{"formula": "SrLa₂O₄", "sg": "Fd3̄m, #227", "xc": "HSE", "calculated least direct gap [eV]": 5.16, "density [g/cm³]": 5.23, "energy above competing phases [meV/atom]": 61}
{"formula": "Ir(111) in contact with C-terminated WC(0001)", "xc": "r²SCAN+rVV10", "remark": "this method failed its lab check", "work of separation [J/m²]": 5.67, "work of adhesion (at most twice the metal's surface energy) [J/m²]": 5.67, "contact angle [degrees]": 18}
{"formula": "MgBeSe₂", "sg": "I4̄2d, #122", "case": "temperature: 300, grain: 20", "xc": "Boltzmann equation in r²SCAN", "mean lattice thermal conductivity at 300 K by the Boltzmann equation in r2SCAN [W/(m K)]": 18.96, "lattice thermal conductivity in its worst direction at 300 K by the Boltzmann equation in r2SCAN [W/(m K)]": 17.26, "ratio of the best direction's lattice thermal conductivity to the worst's at 300 K by the Boltzmann equation in r2SCAN": 1.15, "mean width of the phonons, as a share of their frequency, at 300 K by the Boltzmann equation in r2SCAN [%]": 0.62, "share of the lattice thermal conductivity that is tunnelling between modes at 300 K by the Boltzmann equation in r2SCAN [%]": 0.80, "mean lattice thermal conductivity in r2SCAN at 300 K in grains of 20 nm [W/(m K)]": 4.2}
{"formula": "GdPa₂O₆", "sg": "Immm, #71", "xc": "r²SCAN", "reflectance (450 nm) [%]": 15, "reflectance (550 nm) [%]": 13, "reflectance (633 nm) [%]": 12, "reflectance (650 nm) [%]": 11}
{"formula": "CdNi₂F₆", "sg": "P4₂/mnm, #136", "xc": "r²SCAN+U", "Neel temperature [K]": 59, "mean field temperature [K]": 90, "Curie Weiss temperature [K]": -93, "magnon bandwidth [meV]": 24, "fastest magnon speed [km/s]": 7.8, "slowest magnon speed [km/s]": 6.0}
{"formula": "monoclinic HfO₂", "sg": "P2₁/c, #14", "case": "complex of substitutional N on the O site and substitutional Sr on the Hf site", "xc": "HSE", "remark": "N_O–Sr_Hf(0) has rearranged away from the named sites; the host may rearrange around N_O–Sr_Hf(0)", "net spin moment (charge 0) [μB]": 1}
{"formula": "Fe₃Ni₃Pt₂", "sg": "Pmmm, #47", "xc": "r²SCAN", "states at Fermi level with spin-orbit coupling [per eV per atom]": 0.47, "cohesive energy with spin-orbit coupling [eV/atom]": 4.97}
{"formula": "Pt₅SnSb", "sg": "P4/mmm, #123", "xc": "HSE", "volume [Å³/atom]": 17.4}
{"formula": "Ba₂GeSe₂S₂", "sg": "P2₁/m, #11", "xc": "r²SCAN+rVV10", "energy above hull [meV/atom]": 0.0, "cohesive energy [eV/atom]": 4.55, "density [g/cm³]": 4.66}
{"formula": "Ca₂CrVO₆", "sg": "P2₁/c, #14", "xc": "r²SCAN + SOC", "orbital moments (spins along [1 0 −0.23], Cr) [μB]": -0.026, "orbital moments (spins along b, Cr) [μB]": -0.026}
{"formula": "NaAlSe2", "sg": "I4/mcm", "xc": "AMSET without the carriers' screening of phonons (r²SCAN's bands fitted to HSE06's, with spin-orbit coupling)", "mobility of electrons at 600 K by AMSET [cm²/(V s)]": 30, "peak power factor with electrons at 600 K by AMSET [μW/(cm K²)]": 1.9, "Seebeck coefficient with 10¹⁹ electrons per cm³ at 600 K by AMSET [μV/K]": -196, "peak figure of merit with electrons at 600 K for an assumed lattice": 0.10, "mobility of electrons at 600 K by AMSET along the second-best axis [cm²/(V s)]": 30, "rate at which polar phonons scatter electrons in the pure crystal at 600 K [per ps]": 257.7}
{"formula": "Ta₄N₅", "sg": "I4/m, #87", "case": "(100) surface plane, 10.2 Å film", "xc": "r²SCAN", "calculated band gap [eV]": 0.00}
{"formula": "AlPS₄", "sg": "I222, #23", "xc": "r²SCAN+rVV10", "electrons per atom (filled shells, Al 3p)": 1.6, "electrons per atom (filled shells, P 3p)": 2.8, "electrons per atom (filled shells, S 3p)": 4.5, "band centre from the valence band top (filled shells, S 3p) [eV]": -2.48}
{"formula": "FeCuN", "sg": "P4/nmm, #129", "xc": "GGA-PBEsol", "lowest optical phonon at the zone centre (negative if imaginary) [cm⁻¹]": 59.87}
{"formula": "Hf₂Te₃", "sg": "P2₁/m, #11", "xc": "r²SCAN+rVV10", "mean Bader basin volume (Hf) [Å³]": 15.7, "mean Bader basin volume (Te) [Å³]": 35.9}
{"formula": "AgHg₂BSe₄", "sg": "I4̄, #82", "xc": "r²SCAN+rVV10", "highest mode slope [cm-1/GPa]": 11.1, "highest mode Gruneisen parameter": 1.32, "least Gruneisen parameter of modes from 50 cm-1": 1.0, "bulk modulus [GPa]": 64}
{"formula": "Cs₃Sr₂PaSe₆", "sg": "C2/m, #12", "xc": "r²SCAN", "r2SCAN gap without the coupling [eV]": 2.00}
{"formula": "beta-ZrSi", "case": "+2.4% uniaxial strain along [010], other dimensions held", "xc": "PET-OMat-S (machine-learned potential)", "lowest optical phonon at the zone centre (negative if imaginary) [cm⁻¹]": 146.1}
{"formula": "film of CaO(100) on Sr₃SiO(001)", "xc": "r²SCAN+rVV10 with HSE06 band edges", "valence offset (film less substrate) [eV]": -3.93, "conduction offset (film less substrate) [eV]": 0.702}
{"formula": "Bi3Te2Se", "sg": "P-3m1", "xc": "HSE", "calculated band gap [eV]": 0.00}
{"formula": "Ta4Ir5Al", "sg": "Pmmm", "xc": "r²SCAN", "reflectance (450 nm) [%]": 53, "reflectance (550 nm) [%]": 50, "reflectance (633 nm) [%]": 48, "reflectance (650 nm) [%]": 47}
{"formula": "MgZrRuRh", "sg": "P4mm, #99", "xc": "r²SCAN", "interband ε2 (3 eV)": 16, "interband ε2 (5 eV)": 12}
{"formula": "Sr5FeTi4O15", "sg": "C2/m", "xc": "r²SCAN+U", "largest spin moment within a sphere [μB]": 3.33}
{"formula": "LaCo₂Zn", "sg": "Pmma, #51", "xc": "r²SCAN", "calculated band gap [eV]": 0.00}
{"formula": "Ca2GaSi", "sg": "P21/m", "xc": "r²SCAN", "resistivity times mean free path along worst axis [×10⁻¹⁶ Ω m²]": 59.3}
{"formula": "SrAu₃Si₂", "sg": "P1̄, #2", "xc": "HSE", "density of states within about 0.4 eV of the Fermi level [states/eV per atom]": 0.317}
{"formula": "L12 TaIr₃", "sg": "Pm3̄m, #221", "case": "Ta 4f core level, reference: tantalum, in space group 229", "xc": "r²SCAN", "binding energy from the Fermi level [eV]": 23.49, "binding energy shift [eV]": 1.89, "initial state part of the shift [eV]": 1.62, "screening part of the shift [eV]": 0.28}
{"formula": "L12 Fe3Ga", "sg": "Pm-3m", "xc": "r²SCAN", "mean phonon frequency (Fe) [cm-1]": 211, "mean phonon frequency (Ga) [cm-1]": 189}
{"formula": "Rb₂SeCl₆", "sg": "Fm3̄m, #225", "xc": "HSE", "calculated band gap [eV]": 3.23}
{"formula": "Rb2NbSeCl5", "sg": "I4mm", "case": "at 2 GPa", "xc": "r²SCAN", "lowest optical phonon at the zone centre (negative if imaginary) [cm⁻¹]": 35.39, "mean electronic relative permittivity": 3.762, "long-wavelength refractive index (mean over directions)": 1.940}
{"formula": "rocksalt BaS", "case": "Li interstitial, in the growth that favours it most", "xc": "r²SCAN+rVV10 with HSE06 band edges", "formation energy with Fermi level in mid gap [eV]": -0.68}
{"formula": "Fr₃IrH₆", "sg": "Fm3̄m, #225", "xc": "r²SCAN shifted to the HSE06 gap", "refractive index at long wavelengths": 1.95, "electronic permittivity": 3.80, "refractive index at 589 nm": 2.00, "Abbe number": 24, "onset of direct absorption at 1 per μm [eV]": 4.34, "calculated onset above band gap [eV]": 0.31}